First-principles data

Q: What does optB86b-vdW give for neutral selenium on the lead site (site 3 of 4) in Pb₄SnSe₄Te (Cm) (30-atom cell) (remark: doubtful)?
A: The net magnetic moment of the simulation cell (spin only) is 0.370 μ_B and the largest local magnetic moment (spin contribution) is 0.093 μ_B.

Q: What does LC-ωPBE give for magnesium-site sodium in MgCN₂ (magnesium cyanamide) (R3̄m) (1 in 16) (remark: doubtful)?
A: The net magnetic moment of the simulation cell (spin only) is 1 μ_B.

Task: estimate the PBEsol result for iron-site cadmium in rubidium iron oxide Rb₃FeO₃ (C2/m) (1 in 4).
Answer: net magnetic moment of the simulation cell (spin only) 4 μ_B and largest local magnetic moment (spin contribution) 3.388 μ_B

Q: What does r²SCAN give for a neutral single vacancy (site 3 of 4) in I (iodine) (C2) (24-atom cell)?
A: The net magnetic moment of the simulation cell (spin only) is 0.961 μ_B and the largest local magnetic moment (spin contribution) is 0.120 μ_B.

Task: estimate the PBEsol result for uranium-site vanadium in K₂UO₄ (potassium uranate) (I4/mmm) (11.1% V).
Answer: net magnetic moment of the simulation cell (spin only) 1 μ_B and largest local magnetic moment (spin contribution) 0.086 μ_B

Q: What does PBEsol give for aluminum-site hafnium in AlN (aluminum nitride) (F4̄3m) (6.25% Hf) (remark: doubtful)?
A: The net magnetic moment of the simulation cell (spin only) is 0.218 μ_B and the largest local magnetic moment (spin contribution) is 0.010 μ_B.

Q: What does HSE06 give for zinc-site lithium in a sheet of ZnIn₂Se₄ (zinc indium selenide) (1 in 4) (remark: doubtful)?
A: The net magnetic moment of the simulation cell (spin only) is 0.000 μ_B and the largest local magnetic moment (spin contribution) is 0.000 μ_B.

Task: estimate the PBEsol result for a neutral oxygen monovacancy (site 4 of 9) in barium lead titanium oxide BaPb₂Ti₃O₉ (Pm) (30-atom cell) (remark: doubtful: the moment doesn't fit the electron count, so bands are partly filled on this k-mesh).
Answer: net magnetic moment of the simulation cell (spin only) 0.656 μ_B and largest local magnetic moment (spin contribution) 0.103 μ_B

Q: What does PBEsol give for bismuth-site lead in Bi₂InS₄Cl (C2/m) (1 in 6) (remark: doubtful)?
A: The net magnetic moment of the simulation cell (spin only) is 0.389 μ_B and the largest local magnetic moment (spin contribution) is 0.047 μ_B.

Task: estimate the r²SCAN result for Zn substituting for Sb in Rb3SbF6 (R3) (1 in 4).
Answer: net magnetic moment of the simulation cell (spin only) 1 μ_B and largest local magnetic moment (spin contribution) 0.062 μ_B

Q: What does r²SCAN give for neutral silicon on the iron site (site 1 of 2) in lanthanum iron silicide LaFe₂Si (R3m) (32-atom cell) (remark: doubtful)?
A: The net magnetic moment of the simulation cell (spin only) is 28.78 μ_B.

Task: estimate the PBEsol result for a neutral Os interstitial in Sr2OsH6 (Fm-3m) (72-atom cell) (remark: doubtful: the moment doesn't fit the electron count, so bands are partly filled on this k-mesh).
Answer: net magnetic moment of the simulation cell (spin only) 0.593 μ_B and largest local magnetic moment (spin contribution) 0.132 μ_B

Q: What does r²SCAN give for neutral tellurium on the bismuth site (6-fold site) in Bi₂Te₂S (P1̄) (30-atom cell) (remark: doubtful: the moment doesn't fit the electron count, so bands are partly filled on this k-mesh)?
A: The net magnetic moment of the simulation cell (spin only) is 0.659 μ_B and the largest local magnetic moment (spin contribution) is 0.073 μ_B.